According to DFT (r2SCAN), Li3NbO4 in P-3m1 (metal: Li) has a reductive stability limit versus lithium metal of 0.90 V, a first-step Li uptake capacity of 60 mAh/g, an anodic limit vs. Li of 3.52 V and a specific capacity for lithium removal in the first oxidation step of 302 mAh/g.